Simulation summary

When cubic CsPbBr3(110) deposited on Ge(110), fit 2 is calculated with r2SCAN+rVV10 with HSE06 band edges, the valence band discontinuity ΔEv (positive if higher in CsPbBr3) is -0.562 eV and the conduction band discontinuity ΔEc (positive if higher in CsPbBr3) is -0.211 eV. We ran LDA on B2 Ga2 P3 Sb1 (space group R3m) (remark: doubtful: it includes the strain energy of another functional's geometry) and found that its E_form is -0.10 eV atom⁻¹. We ran r2SCAN+rVV10 on C15H15FN4O4 (space group P-1) and found that its F-site Vzz is 27.1 ×10²¹ V/m² and its F-site field-gradient asymmetry parameter is 0.17. We ran r2SCAN with HSE06 band edges on a Cu_Al center in Al1 Cu1 Se1 Te1 (space group Cc) (growth conditions giving the lowest defect formation energy) (remark: further charges may be stable) and found that its formation energy (charge -1, Fermi level at VBM) is 1.27 eV, its formation energy (charge -2, Fermi level at VBM) is 2.55 eV and its formation energy (charge -3, Fermi level at VBM) is 5.56 eV. When tetragonal silicon disulfide (+1% uniaxial strain parallel to [100]) is calculated with PET-OMat-S (machine-learned potential), the lowest zone-center optical phonon frequency (negative if imaginary) is 106.2 1/cm. We ran r2SCAN on Y2InAl2 (space group P4/mbm) and found that its PDOS(EF) of yttrium 4d orbitals per eV per atom of Y is 0.75, its PDOS(EF) of indium 5s orbitals per eV per atom of In is 0.050, its PDOS(EF) of indium 5p orbitals per eV per atom of In is 0.19 and its PDOS(EF) of aluminum 3p orbitals per eV per atom of Al is 0.39. We ran PET-OMat-S (machine-learned potential) on Al1 Cu1 Ni1 (space group Cmcm) (under biaxial strain of -2.4% in the (010) plane) and found that its atomic volume is 11.7 Å³/atom. We ran r2SCAN+rVV10 on Ca1 F6 Sn2 (space group P-1) and found that its hole effective mass mh* at 12° from [010] is 1.2 m0, its hole effective mass mh* at 9° from [100] is 2.9 m0 and its valence-band hole effective mass at an angle of 2° to the reciprocal axis c* is 8.9 m0. When Ce1 Na2 Te4 Th1 (space group P2/m) is calculated with r2SCAN+rVV10, the magnitude of the Ce spin magnetic moment with spin-orbit coupling is 1.15 μB, the magnitude of the Th spin magnetic moment with spin-orbit coupling is 0.16 μB and the net spin magnetic moment including spin–orbit interaction is 1.69 μB per formula unit. We ran optB88-vdW on Co2Al3 (space group P-3m1) and found that its E_form is -0.50 eV atom⁻¹. When Hf2 Ni1 (space group I4/mcm) is calculated with PBEsol with spin–orbit coupling, the ΔSC is 0.051 meV, the λL is 150 nm, the coherence length ξ is 460 nm, the renormalized Sommerfeld coefficient γ0(1 + λep) is 6.8 mJ/(K² mol of formula units), the density of states at the Fermi level for both spins is 0.67 per eV per atom and the plasma energy ħω_p is 1.6 eV. When Sc1 Zn4 Zr1 (space group F-43m) is calculated with r2SCAN, the Sc-site Vzz is 0.00 ×10²¹ V/m², the Zr-site Vzz is 0.00 ×10²¹ V/m², the Zn-site Vzz is 3.42 ×10²¹ V/m², the Zn-site field-gradient asymmetry parameter is 0.00, the abs(CQ) for Zn is 10.1 MHz and the highest Zn NQR frequency is 3.02 MHz. We ran PET-OMat-S (machine-learned potential) on Mg2 Pd3 Sc1 (space group P4/mmm) and found that its second-order elastic constant C44 is 46.55 GPa and its ν_VRH is 0.375. We ran r2SCAN on Au2 Ba3 Zn3 (space group Cmcm) and found that its R at λ = 450 nm is 51 %, its R at λ = 550 nm is 61 %, its R at λ = 633 nm is 65 % and its R at λ = 650 nm is 66 %. When Ni2PaO6 (space group C2/m) is calculated with r2SCAN+U, the DOS at EF with SOC is 0.08 per eV per atom. We ran r2SCAN on Pt3 W1 (space group Pmmn) and found that its bulk modulus B is 307 GPa.